DFT results

crystal & space group & functional & absorption threshold for vertical transitions at α = 1 μm⁻¹ [eV] & calculated absorption threshold measured from the band-gap energy [eV] & absorption threshold for vertical transitions at α = 10 μm⁻¹ [eV] & direct contribution to the absorption coefficient at 589 nm [per μm] & maximum theoretical PV efficiency for a 0.5-micrometer-thick absorber (direct absorption only) [%] \\
\hline
Bi$_3$W$_2$SbO$_{12}$ & P1 & r2SCAN shifted to the HSE06 gap & 3.66 & 0.86 & 4.01 & 0.00 & 1.2 \\
C$_9$H$_{13}$N$_3$O & P$\bar{1}$ & r2SCAN+rVV10 shifted to the HSE06 gap & 4.18 & 0.01 & 4.41 & 0.00 & 0.0 \\
YHBr$_3$ & P2/c & r2SCAN+rVV10 shifted to the HSE06 gap & 5.13 & 0.02 & 5.42 & 0.00 & 0.0 \\
Fr2PbI2Cl2 & I4/mmm & r2SCAN+rVV10 shifted to the HSE06 gap & 3.14 & 0.01 & 4.12 & 0.00 & 3.1 \\